Compound	Space group	Case	Method	Remark	Result	experimental value
K3PmTm2O6	C2/m	-	hybrid DFT (HSE06)	4f levels left out	computed band gap E_g 5.46 eV	-
RuRh8	-	thin (100)-oriented layer, ~8 Å thick ({110} of the parent cubic lattice), outermost Rh replaced by Au	PBEsol+DMFT	-	maximum long-time d-shell magnetic moment in the paramagnetic phase 0.390 Bohr magnetons; largest instantaneous d-electron local moment 1.665 Bohr magnetons; quasiparticle mass renormalisation 1.256	-
Sc5Tc2C7	Cmmm	-	r2SCAN with the coupling to phonons	-	Sommerfeld constant γ from r2SCAN 7.68 mJ/(mol K²)	-
MnFe4Pt15	P4/mmm	-	DFT (r2SCAN)	-	shortest Fe–Pt bond length 2.72 Å; d_NN(Pt–Pt) 2.73 Å; shortest Mn–Pt bond length 2.76 Å	-
AgCrZrS4	Imma	-	DFT (r2SCAN)	-	magnetic moment per atom 0.00 μB per atom	-
Y2ScZrSb4	P2/m	-	r2SCAN+rVV10	-	interband ε_2 at 3 eV 12; interband ε_2 at 5 eV 9.0	-
TaNb	R-3m	-	hybrid DFT (HSE06)	-	computed band gap E_g 0.00 eV	-
Li2TaNbFe2Sn2	Pmn21	2 + 2 superlattice	DFT (PBEsol)	doubtful	hole effective mass (harmonic mean over directions) 0.889 m_e	-
ZrWO4	I4_1/amd	-	r2SCAN+U	-	K_0 279 GPa	-
LaNiRhP2	P4/nmm	-	DFT (r2SCAN)	-	ħω_p (intraband, unscreened) 2.39 eV; minimum principal-axis bare plasma energy ħω_p,min 2.27 eV; lowest plasmon energy 16.60 eV; total solar absorptance of an opaque surface 48 %; visible light transmission (VLT) through a 10 nm film 23 %; bandwidth of hyperbolic dispersion 0.00 eV	-
Sr2CaWO6	P21/c	-	DFT (PBEsol)	-	formation enthalpy -2.89 eV per atom	-
NaLi2RhH6	P-3m1	-	r2SCAN shifted to the HSE06 gap	-	energy at which direct absorption first reaches 1 per micrometre 4.97 eV; computed absorption threshold measured from the band-gap energy 1.05 eV; energy at which direct absorption first reaches 10 per micrometre 5.57 eV; direct contribution to the absorption coefficient at 589 nm 0.00 per μm; limiting efficiency of a 0.5-micrometre-thick solar cell based on the direct absorption spectrum 0.0 %	-
stannite-type CuZn2GaS4	-	-	DFT (r2SCAN)	-	mean on-site interatomic force constant (IFC) for Cu 64 N/m; mean on-site interatomic force constant (IFC) for Zn 111 N/m; mean on-site interatomic force constant (IFC) for Ga 182 N/m; mean on-site interatomic force constant (IFC) for S 164 N/m	-
KPbScCl6	P-31c	-	r2SCAN+rVV10	-	average QTAIM charge of K 0.87 e; average QTAIM charge of Pb 1.36 e; average QTAIM charge of Sc 2.02 e; average QTAIM charge of Cl -0.71 e	-
Cd4Bi2O	I4/mmm	-	r2SCAN+rVV10	-	computed band gap E_g 0.00 eV	-
V4SiTe4S4	F-43m	-	DFT (r2SCAN)	-	formation enthalpy -0.78 eV per atom	-
FeCo2	Cmcm	-	DFT (r2SCAN)	-	μ_Fe 2.95 Bohr magnetons	-
Zr2MnRu	P4/mmm	-	DFT (r2SCAN)	-	number of electrons in occupied 4d states per Zr atom 3.1; barycentre of the filled part of the Zr 4d band referenced to the Fermi energy -2.40 eV; number of electrons in occupied 3d states per Mn atom 5.7; barycentre of the filled part of the Mn 3d band referenced to the Fermi energy -2.52 eV; number of electrons in occupied 4d states per Ru atom 7.4; barycentre of the filled part of the Ru 4d band referenced to the Fermi energy -2.68 eV	-
KLa2NbO6	C2/m	-	hybrid DFT (HSE06)	-	electronic dielectric constant 3.67; refractive index n 1.92; birefringence Δn 0.034; optical reflectivity at photon energies below E_g 0.099; electronic polarizability 17.8 Å³ per formula unit	-
BaMgZnSn2	I-4m2	-	DFT (r2SCAN)	-	number of electrons in occupied 5p states per Sn atom 3.9; barycentre of the filled part of the Sn 5p band referenced to the Fermi energy -2.55 eV	-
BaPd	P6_3/mmc	-	DFT (r2SCAN)	-	avg. Im ε_inter for λ from 800 to 2500 nm 19	-
ordered Mg0.5Cd0.5Pt2Ga	Cmmm	-	hybrid DFT (HSE06)	-	density of states within about 0.2 eV of the Fermi energy 0.197 states/eV per atom	-
Sr2NiPdIn4	Amm2	-	DFT (r2SCAN)	metallic, and in good metals electrons carry most of the heat	bulk-to-shear modulus ratio 1.87; speed of longitudinal sound waves 3.59 km/s; shear sound velocity 2.01 km/s; average sound speed v_avg 2.24 km/s; Debye characteristic temperature 230 K; κ_L,min 0.51 W/m·K	-
Ti3C2N	Immm	-	DFT (r2SCAN)	-	interband ε_2 at 0.5 eV 18; interband ε_2 at 0.75 eV 10; interband ε_2 at 1 eV 7.8; interband ε_2 at 1.25 eV 7.0; interband ε_2 at 1.5 eV 7.2; interband ε_2 at 2 eV 8.8	-
Sr3ZnON2	P4/mmm	-	DFT (r2SCAN)	-	Fröhlich polaron coupling constant for holes 2.39; hole-polaron binding energy E_b 114 meV; polaron effective mass m_p* (holes) 1.6 m_e; ⟨ħω_LO⟩ 46 meV	-
C18H15ClF3NO	P1	-	rVV10	doubtful: the cell isn't fully relaxed; without LO-TO splitting	maximum zone-center phonon frequency (no LO-TO splitting) 3303 cm^-1	-
FeCo6Al5	Cmmm	-	DFT (r2SCAN)	-	elastic modulus c11 369 GPa; elastic modulus c12 41.5 GPa; elastic modulus c13 118 GPa; elastic modulus c22 367 GPa; elastic modulus c23 117 GPa; elastic modulus c33 336 GPa	-
CoCrRhSe4	Cm	on the lattice of CoTiRhSe4	DFT (PBEsol)	-	computed band gap E_g 0.00 eV	-
HfB	Cmcm	-	DFT (r2SCAN)	-	formation enthalpy -0.78 eV per atom	HfB (phase not stated): formation enthalpy = -47 kcal/mol, or -1.02 eV/atom (298 K)
RhInSb	F-43m	Sb-121 Mossbauer data	DFT (r2SCAN)	-	Sb isomer shift δ (vs. InSb) 0.21 mm/s; nuclear quadrupole coupling constant of antimony 0.00 mm/s	-
VCrFe2	Cmm2	-	DFT (r2SCAN)	-	average Bader volume of V 10.9 Å³; average Bader volume of Cr 12.0 Å³; average Bader volume of Fe 12.1 Å³	-
Cd3Hg2Zn3S8	P3m1	-	RS-DDH	-	computed E_g^dir 1.697 eV	-